DFT results

Rb4LiF6 (space group Cc) by DFT (r2SCAN) => electric field gradient (EFG) Vzz at lithium nuclei 0.21 ×10²¹ V/m², Li-site field-gradient asymmetry parameter 0.30, magnitude of the Li quadrupole coupling constant 0.207 MHz, highest zero-field quadrupole resonance frequency of the Li nuclei 0.105 MHz
AgPt3Sr2Ge4 (space group C222, No. 21), Si atom occupying a Ge lattice site (Si_Ge) (site 3 of 3), 1/12 substitution by HISS => mean density of states in a window of roughly ±0.4 eV centred on EF 0.337 states/eV per atom
Zn9Ni6LaCa2 (space group P6/mmm, No. 191) by DFT (r2SCAN) => CIELAB lightness L* 80, a* (CIELAB colour) -4, yellowness (b*) 6, C* 7
Sr3MgSi8 (space group R32), (10-11) surface by DFT (r2SCAN) => surface energy σ 0.77 J m⁻²
W2ScCuO8 (space group C2/c, No. 15) by r²SCAN shifted to the HSE06 gap => refractive index at 589 nm at 33° to the c axis 3.03, b-axis refractive index at 589 nm 3.19, index of refraction at 34° to the a-axis for a wavelength of 589 nm 3.77
Fe3Ni2 (space group P4/mmm) by DFT (r2SCAN) => theoretical band gap 0.00 eV
HfCaNa2Te4 (space group P2/m, No. 10), 2 GPa by PET-MAD-S 1.6 (machine-learned potential) => frequency of the lowest Γ-point optical mode (negative values denote imaginary frequencies) 43.93 1/cm
Sc3SbN2 (space group P63/mmc, No. 194) by r²SCAN+rVV10 => mass density 5.32 g/cc, energy relative to competing phases 149 meV atom⁻¹, cohesive energy 5.90 eV/atom, DOS at EF 0.40 per eV per atom
Ru5Rh4 (space group I4/mmm) by DFT (r2SCAN) => free-carrier plasma frequency 6.22 eV, Fermi-surface rms average of vF 4.64 ×10⁵ m/s, λ × ρ0 6.63 ×10⁻¹⁶ Ω m², lowest free-carrier plasma energy 5.90 eV, largest principal plasma frequency 6.81 eV, resistivity × MFP along the best axis 5.59 ×10⁻¹⁶ Ω m²
AlInSb2 (space group R3m, No. 160) by r²SCAN+rVV10 => stiffness coefficient c11 91.4 GPa, stiffness coefficient c12 33.1 GPa, stiffness coefficient c13 28.3 GPa, stiffness coefficient c33 98.4 GPa, stiffness coefficient c44 23.7 GPa, stiffness coefficient c14 -7.8 GPa
Sn2Ti3S5Se5 (space group P3m1, No. 156), 4 GPa by rVV10 => frequency of the lowest Γ-point optical mode (negative values denote imaginary frequencies) 20.87 1/cm
LiNiIrO4 (space group Imma) by r²SCAN+U => effective density of states at the valence band edge at 300 K 4.3e+19 cm⁻³, ΔE to next VB (same spin) 0.00 eV, splitting between the highest spin-up and highest spin-down valence states 0.07 eV